Calculated properties

| Compound | Space group | Case | Method | Remark | Result |
|---|---|---|---|---|---|
| Mn3Al4 | Immm | - | PBEsol+DMFT | - | largest lasting moment of a d shell in the paramagnet 2.342 μB; largest instantaneous moment of a d shell 2.863 μB |
| Al$_{0.5}$N$_{0.5}$ glass | - | Zn incorporated on the Al site | HSE06 | this method failed its lab check in oxides; a learned potential made the glass; the carrier often lies away from the defect | standard deviation over sites of the transition level above valence band (0/-1) 0.18 eV |
| MnCu6Au5 | Immm | - | r2SCAN | - | field gradient Vzz (Mn) 2.65 ×10²¹ V/m²; field gradient's asymmetry (Mn) 0.24; quadrupole coupling size (Mn) 21.1 MHz; highest NQR line (Mn) 6.27 MHz |
| KGdP$_2$O$_7$·2H$_2$O | P2$_1$/c, No. 14 | - | r2SCAN | - | nearest neighbours (H–O) 0.97 Å; nearest neighbours (P–O) 1.51 Å; nearest neighbours (Gd–O) 2.28 Å; nearest neighbours (K–O) 2.70 Å |
| BaAgS$_5$ | C2/c, No. 15 | - | r²SCAN+rVV10 | - | colour CIELAB (L*) 49; colour CIELAB (a*) -1; colour CIELAB (b*) -5; colour CIELAB (C*) 6 |
| In$_x$Al$_{1-x}$Sb (x = 0.25)/Al$_x$Ga$_{1-x}$Sb (x = 0.9375) heterojunction (substrate: GaSb(001)) | - | - | HSE06 + SOC | - | electron barrier from the first layer into the second 0.000 eV; hole barrier from the first layer into the second 0.161 eV; calculated first layer's gap 1.262 eV; calculated second layer's gap 1.423 eV |
| HfSiGe$_2$O$_8$ | Cmmm, No. 65 | - | LDA | - | hole mass (harmonic mean over directions) 1.675 m_e |
| TiPdAu6 | C2/m | - | EAM (force field) | - | lowest optical phonon at the zone centre (negative if imaginary) 50.89 cm⁻¹ |
| Hf$_3$FeGa$_3$Ge$_2$ | P$\bar{6}$2m, No. 189 | - | r2SCAN | - | formation energy -0.40 eV per atom |
| Ag$_5$VS$_4$Cl$_2$ | Amm2, No. 38 | - | HSE06 | - | calculated band gap 1.25 eV |
| FeGeSe | P2$_1$/c, No. 14 | - | r²SCAN + SOC | The undoped crystal's own electrons and holes change the coefficient by 10 μV/K or more up to 10²⁰ per cm³ at 600 K and up to 10²⁰ at 900 K, and the second set's often at heavier doping and lower temperature too. Those values, of which some even have their sign reversed, hang on the gap, and on giving electrons and holes the same relaxation time. r2SCAN usually makes a gap too narrow | undoped conductivity over relaxation time (best conducting, 300 K) 0.00053 ×10¹⁸ per Ω m s; undoped conductivity over relaxation time (best conducting, 600 K) 0.16 ×10¹⁸ per Ω m s; undoped conductivity over relaxation time (best conducting, 900 K) 1.2 ×10¹⁸ per Ω m s; undoped conductivity over relaxation time (second, 300 K) 0.00042 ×10¹⁸ per Ω m s; undoped conductivity over relaxation time (second, 600 K) 0.15 ×10¹⁸ per Ω m s; undoped conductivity over relaxation time (second, 900 K) 1.1 ×10¹⁸ per Ω m s |
| C$_{12}$H$_{12}$N$_8$NiO | P$\bar{1}$, No. 2 | - | r²SCAN+rVV10 | - | energy above hull 270 meV/atom; cohesive energy 4.89 eV/atom; density 1.61 g/cm³ |
| V6NiGa | Pm-3 | - | r2SCAN | - | absorption of a small sphere in water (400 to 700 nm) 12 μm²/μm³; absorption of a small sphere in water (700 to 1350 nm) 2.7 μm²/μm³ |
| CaAg$_2$GeSe$_4$ | I222, No. 23 | - | r²SCAN+rVV10 | - | energy above hull 45 meV/atom; cohesive energy 3.64 eV/atom; density 5.49 g/cm³ |
| ThFe$_2$SiC | Cmcm, No. 63 | - | r2SCAN | - | field gradient Vzz (Th) 20.0 ×10²¹ V/m²; field gradient's asymmetry (Th) 0.78; quadrupole coupling size (Th) 1504 MHz; highest NQR line (Th) 412 MHz; field gradient Vzz (Fe) 1.97 ×10²¹ V/m²; field gradient's asymmetry (Fe) 0.36 |
| Ni$_2$Pd$_6$Au$_3$ZnAl$_6$ | Cm, No. 8 | (0 0 1) face, slab: large | r2SCAN | - | adsorption energy of H by r2SCAN 0.06 eV; adsorption energy of O by r2SCAN 1.70 eV; adsorption energy of H less that of O by r2SCAN -1.64 eV |
| Sc$_5$Mg$_4$ | P6$_3$/mcm, No. 193 | - | r2SCAN | - | calculated band gap 0.00 eV |
| ScMnGe | P4/nmm | - | MS-PBEl | - | magnetic moment 0.77 μB per atom |
| Ag$_4$CdSi$_2$S$_7$ | Cc, No. 9 | In incorporated on the Cd sublattice | HSE06 | further charges may be stable | transition level above valence band (+1/-1) 1.75 eV; transition level below conduction band (+1/-1) 0.63 eV |
| Cs$_2$LiGaF$_6$ | P$\bar{3}$m1, No. 164 | - | r2SCAN | - | elastic constant (C11) 48.8 GPa; elastic constant (C12) 22.0 GPa; elastic constant (C13) 9.6 GPa; elastic constant (C33) 83.5 GPa; elastic constant (C44) 7.6 GPa; elastic constant (C14) 1.8 GPa |
| Cs2SnVCl6 | Fm-3m | - | HSE06 | - | calculated least direct gap 3.53 eV; calculated band gap with spin-orbit coupling 3.38 eV |
| wurtzite gallium mononitride | - | Mn incorporated on the Ga sublattice complexed with Cd incorporated on the Ga sublattice | HSE06 | - | transition level above valence band (+1/0) 0.85 eV; transition level below conduction band (+1/0) 2.35 eV; transition level above valence band (0/-1) 1.30 eV; transition level below conduction band (0/-1) 1.90 eV; transition level above valence band (-1/-2) 2.41 eV; transition level below conduction band (-1/-2) 0.79 eV |
| Ag$_7$Bi$_3$ | C2/m, No. 12 | at the lattice parameters of Ag$_7$In$_3$ | r2SCAN | - | mean distance to the nearest neighbour 2.884 Å; mean distance from the Bi site to its 12 nearest neighbours 2.995 Å |
| tetragonal double perovskite Sr2CdWO6 | I4/m | (001) surface, ending in half a plane of Sr over O, from the bulk band edges | HSE06 | - | surface electron affinity 0.57 eV |